DFT results

According to hybrid DFT (HSE06), lutetium nickel oxide (LuNiO<sub>3</sub>) [Pnma] has a calculated energy gap of 0.00 eV.
According to PBEsol+DMFT, Fe<sub>2</sub>AgGa<sub>3</sub> intermetallic [P4/mmm] has a calculated energy gap of 0.00 eV.
At the hybrid DFT (HSE06) level, calcium iron niobium oxide (Ca<sub>2</sub>FeNb<sub>2</sub>O<sub>8</sub>) [C2/c] shows a calculated energy gap of 2.84 eV.
At the DFT (r2SCAN) level, Sc<sub>2</sub>OS<sub>2</sub> [C2/m] shows a calculated energy gap of 1.82 eV.